First-principles data

K2CaInSb2 [Ibam] / r2SCAN+rVV10 / formation enthalpy: -0.68 eV atom⁻¹
Cu2ZrSe3 [C2/m] / r2SCAN shifted to the HSE06 gap / calculated optical absorption onset relative to E<sub>g</sub>: 0.34 eV / photon energy at which the direct absorption coefficient reaches 10 μm⁻¹: 2.02 eV / α at 589 nm (direct transitions only): 11 per μm / ideal solar cell efficiency for a 0.5 μm thick absorber with direct absorption only: 23.0 %
cubic GaNiBa [P2<sub>1</sub>3, #198] / DFT-r2SCAN / average QTAIM charge of Ba: 1.16 e / average QTAIM charge of Ni: -0.78 e / average QTAIM charge of Ga: -0.38 e
tetragonal GaCu<sub>2</sub>BSe<sub>4</sub> [I-4, #82] / DFT-r2SCAN / formation enthalpy: -0.37 eV atom⁻¹
orthorhombic AlTbSr<sub>2</sub>Se<sub>5</sub> [Cmc2<sub>1</sub>, #36], aluminum antisite on the terbium site (Al<sub>Tb</sub>) / DFT-HSE06 (remark: further charges may be stable; 4f levels left out) / E(2+/0) - E<sub>VBM</sub>: 0.08 eV / E<sub>CBM</sub> - E(2+/0): 2.38 eV
K2AuSb [Cmcm] / r2SCAN+rVV10 / Pugh's ductility index (B/G): 2.24 / longitudinal acoustic velocity: 2.58 km s⁻¹ / transverse elastic wave velocity v<sub>t</sub>: 1.37 km s⁻¹ / mean sound speed: 1.53 km s⁻¹ / Debye temperature: 142 K / lower limit of lattice thermal conductivity: 0.29 W/(m·K)
triclinic TiHf<sub>3</sub>Sr<sub>4</sub>O<sub>12</sub> [P-1, #2], holes / HSE06+SOC / absolute Seebeck coefficient S(T = 600 K) at doping level N = 1e+18 cm⁻³: 822 μV/K / absolute Seebeck coefficient S(T = 600 K) at doping level N = 1e+19 cm⁻³: 624 μV/K / absolute Seebeck coefficient S(T = 600 K) at doping level N = 1e+20 cm⁻³: 426 μV/K / absolute Seebeck coefficient S(T = 600 K) at doping level N = 1e+21 cm⁻³: 233 μV/K
orthorhombic IrCoY<sub>2</sub>Si<sub>4</sub> [Amm2, #38] / DFT-r2SCAN / ω<sub>p</sub>: 4.67 eV / root-mean-square Fermi velocity: 5.95 ×10⁵ m/s / λ × ρ<sub>0</sub>: 13.9 ×10⁻¹⁶ Ω m² / minimum plasma frequency: 2.54 eV / Drude plasma energy (maximum over directions): 5.84 eV / ρ × λ (best axis): 9.09 ×10⁻¹⁶ Ω m²
monoclinic VPt<sub>7</sub>O<sub>16</sub> [C2/m, #12] / r2SCAN+U / formation enthalpy: -0.95 eV atom⁻¹
rhombohedral FeMg<sub>2</sub>AsO<sub>6</sub> [R3, #146], at a temperature of 600 K / r2SCAN+U / lattice contribution to the thermal conductivity parallel to a: 5.8 W/(m·K) / lattice contribution to the b-axis thermal conductivity: 5.8 W/(m·K) / κ<sub>L</sub> along c: 5.4 W/(m·K)
tetragonal CdCu<sub>2</sub>SiS<sub>4</sub> [I-42m, #121], at a temperature of 300 K / DFT-r2SCAN / lattice contribution to the thermal conductivity parallel to a: 4.8 W/(m·K) / lattice contribution to the b-axis thermal conductivity: 4.8 W/(m·K) / κ<sub>L</sub> along c: 3.4 W/(m·K)
orthorhombic TiVSi<sub>4</sub> [F222, #22] / DFT-HSE06 / D(E) averaged from about 0.2 eV below to about 0.2 eV above E<sub>F</sub>: 0.215 states/eV per atom